Calculated properties

At the PBEsol+DMFT level, a (001)-oriented film of MgNiSc (thickness ≈ 8 Å, indices referred to the ordered cell, In substituted for the outermost Mg) shows a Sommerfeld coefficient of 5.124 mJ/(mol K²). At the PBEsol+DMFT level, CN<sub>4</sub>Ti<sub>2</sub>V<sub>3</sub> [P-6m2] (with the lattice vectors of Ti<sub>2</sub>Nb<sub>3</sub>CN<sub>4</sub>) shows a Sommerfeld coefficient of 24.58 mJ/(mol K²). According to PBEsol+DMFT, the (110) surface of full-Heusler GeMn<sub>2</sub>Ti [Fm-3m] (4.1 Å thick layer) has a Sommerfeld coefficient of 62.16 mJ/(mol K²). At the r²SCAN level, TaW [Pm-3m] shows a formation energy relative to the convex hull of 9 meV/atom, a cohesion energy of 8.06 eV per atom, a Fermi-level density of states of 0.78 per eV per atom, a γ<sub>band</sub> of 3.68 mJ/(mol K²), a crystal density of 18.03 g/cm^3 and a formation energy with SOC of -0.096 eV per atom. According to PBEsol+DMFT, Mn2C [Pnnm] (-0.8% uniaxial strain along [010]) has a Sommerfeld coefficient of 21.075 mJ/(mol K²). According to r2SCAN, harmonic, NiAs-type MgSe [P63/mmc] has a high-to-low edge ratio of the lowest-lying vibrational band gap at the r2SCAN level (1 if no gap opens) of 1, a zero-point energy E<sub>ZP</sub> from r2SCAN phonons of 32.4 meV/atom and a S<sub>vib</sub>(298 K, r2SCAN) of 63.8 J/(mol K). When MgSe (phase not stated) is measured, the standard entropy is 62.8 J/(mol K) (298 K). At the r²SCAN level, Sr3Ca7Au4 [C2/m] shows a formation energy relative to the convex hull of 65 meV/atom, a cohesion energy of 2.89 eV per atom, a Fermi-level density of states of 0.80 per eV per atom, a γ<sub>band</sub> of 26.3 mJ/(mol K²), a crystal density of 4.79 g/cm^3 and a formation energy with SOC of -0.503 eV per atom. According to r²SCAN, CuLa<sub>6</sub>Pd [I4/mmm] has a formation energy relative to the convex hull of 41 meV/atom, a cohesion energy of 4.17 eV per atom, a Fermi-level density of states of 1.04 per eV per atom, a γ<sub>band</sub> of 19.60 mJ/(mol K²) and a crystal density of 6.67 g/cm^3. At the PET-OMAD-S (machine-learned potential) level, fluorite-type platinum dialuminide (PtAl2) [Fm-3m] shows a direction-averaged CLTE at 300 K of 7.994 ×10⁻⁶ K⁻¹, a Grüneisen γ(300 K) of 1.449, a heat capacity C<sub>p</sub> at 300 K of 68.64 J/(mol K) and a standard entropy at 298.15 K of 86.52 J/(mol K). According to PBEsol+DMFT, MoSc<sub>2</sub>W [P4mm] has a Sommerfeld coefficient of 6.460 mJ/(mol K²). According to r2SCAN+rVV10, C2H6O2 [P212121] has a C<sub>V</sub> at 50 K of 20 J/(mol K), a C<sub>V</sub> at 100 K of 41 J/(mol K), a C<sub>V</sub> at 200 K of 63 J/(mol K), a C<sub>V</sub> at 298 K of 83 J/(mol K), a C<sub>V</sub> at 600 K of 140 J/(mol K) and a C<sub>V</sub> at 1000 K of 183 J/(mol K). According to r²SCAN, InMg<sub>9</sub>Sn<sub>2</sub> [P4/mmm] has a formation energy relative to the convex hull of 38 meV/atom, a cohesion energy of 2.16 eV per atom, a Fermi-level density of states of 0.32 per eV per atom, a γ<sub>band</sub> of 9.1 mJ/(mol K²), a crystal density of 3.57 g/cm^3 and a formation energy with SOC of -0.130 eV per atom.